DFT results

Compound	Space group	Method	Result
KNbS2 (potassium niobium sulfide)	P6_3/mmc	r2SCAN	unit-cell volume 161.3 Å³; number of formula units Z 2
Mg2Ge3O8	P4332	HSE06	unit-cell volume 560.6 Å³; number of formula units Z 4; volume per atom 10.78 Å³
ordered Cs0.5Rb1.5PdH4	P-4	r2SCAN	unit-cell volume (14 atoms) 306.8 Å³
cubic strontium hafnate	-	PW91	unit-cell volume 71.50 Å³; number of formula units Z 1; volume per atom 14.30 Å³